According to DFT-r2SCAN, a nitrogen-on-oxygen substitution neighboring the oxygen vacancy (N_O–V_O) in InGaZnO4 (space group P2/m) (alloy with ordered site occupancy) (remark: N_O–v_O(+6) may not be converged; the host may rearrange around N_O–v_O(+4); N_O–v_O(+4) may not be converged) has a transition level above valence band (+6/+4) of -0.54 eV.